Simulation summary

ZnY₅Se₄ (space group I4/m, #87) by r2SCAN => unscreened plasma energy of free electrons 2.55 eV, least unscreened plasma energy over polarisations 2.47 eV, lowest plasmon 15.50 eV, plasmonic quality −ε1/ε2 at 633 nm 0.11, sunlight absorbed by an opaque piece 54 %, daylight through a 10 nm film 49 %
Ti₄Ba₂O₉F₂ (space group C2/m, #12) by r2SCAN => elastic constant (C44) 98.1 GPa, elastic constant (C55) 56.9 GPa, elastic constant (C66) 76.3 GPa, elastic constant (C15) 15.8 GPa, elastic constant (C25) 9.3 GPa, elastic constant (C35) -6.0 GPa